DFT results

formula  symmetry  method  result
LaAlSe2  Pm  PET-OMat-S+D3(BJ) (machine-learned potential)  unit cell volume 95.56 Å³; number of formula units Z 1; volume per atom 23.89 Å³
orthorhombic Sn2AuCa  Cmcm  r²SCAN  unit cell volume (16 atoms) 396.5 Å³; volume per atom 24.78 Å³
CrMn2Ru3  C2/c  r²SCAN  unit cell volume 323.3 Å³; number of atoms in the cell 24; volume per atom 13.47 Å³
Li4MnGaSb3  Pmmn  r2SCAN+rVV10  unit cell volume 397.1 Å³; number of formula units Z 2
monoclinic ZnCa5O6  C2/m  r²SCAN  unit cell volume (Z = 2) 313.7 Å³
tetragonal ditantalum boride  I4/mcm  r²SCAN  unit cell volume 163.4 Å³; number of formula units Z 4
triclinic C24H15F6O8AsS8  P-1  HSE06+D3  unit cell volume 730.4 Å³; number of formula units Z 1
B2 IrLu  Pm-3m  r²SCAN  unit cell volume 37.10 Å³; number of atoms in the cell 2
Zr5Sn3B  P63/mcm  r²SCAN  unit cell volume 369.2 Å³; number of formula units Z 2; volume per atom 20.51 Å³
LiZrPdGa  F-43m  r²SCAN  unit cell volume 250.2 Å³; number of formula units Z 4
cubic GaMoRu2  Fm-3m  PBE  unit cell volume (Z = 4) 230.6 Å³
cubic VTl3Se4  I-43m  PET-OMat-S (machine-learned potential)  unit cell volume 495.4 Å³; number of atoms in the cell 16
tetragonal Bi4O4BrCl3  I4mm  PBE+D3(BJ)  unit cell volume 462.1 Å³; number of formula units Z 2
rhombohedral Al4GaP4As  R3m  LDA  unit cell volume (hexagonal axes, 30 atoms) 611.8 Å³
CdZnNF  P3m1  PBEsol  unit cell volume 58.78 Å³; number of formula units Z 1
triclinic CuCoAs4  P-1  PBE  unit cell volume (6 atoms) 106.5 Å³